DFT (r2SCAN) gives Mg2IrCu3 [R-3m] a width of hyperbolic range of 0.00 eV and a mean interband ε2 from 800 to 2500 nm of 35.
optB86b-vdW gives Mn1 Ni1 [P4/mmm] a spin moment of Mn of 2.98 μB and a spin moment of Ni of 0.00 μB. In the lab, Mn1 Ni1 (ordered, alternate (001) Ni and Mn layers) shows an ordered moment of 4 μB (for Mn, neutron diffraction).